First-principles data

According to r²SCAN+rVV10, BaAgSb (P-6m2) has a stiffness coefficient c11 of 104 GPa, a stiffness coefficient c12 of 39.6 GPa, a stiffness coefficient c13 of 17.9 GPa, a stiffness coefficient c33 of 70.2 GPa and a stiffness coefficient c44 of 21.4 GPa.

According to PBEsol, the rubidium magnesium calcium fluoride Rb2MgCaF6 (No. 225) has a mass per unit volume of 3.819 g cm⁻³, a mean NN distance of 2.227 angstrom, a lattice parameter a of 8.470 angstrom and an average Ca-site bond length (6 nearest neighbors) of 2.228 angstrom.

At the r2SCAN level, La2Mg3Pd2 (C2/m) shows an avg. Bader charge (La) of 1.16 e, an avg. Bader charge (Mg) of 1.01 e and an avg. Bader charge (Pd) of -2.68 e.

According to r²SCAN+rVV10, aluminum(100) [Fm-3m] on top of boron nitride (110) [F-43m] (remark: this method failed a lab check: work of separation) has an ideal work of separation of 1.27 J/m^2.